Simulation summary

- orthorhombic Mn10RhPd33I2 in Amm2, No. 38: DFT-r2SCAN (remark: the magnetic order is undecided) total spin moment 2.03 μB per formula unit
- cubic NbRhCo4 in F-43m, No. 216: DFT (LDA) total spin moment 5.50 μB per formula unit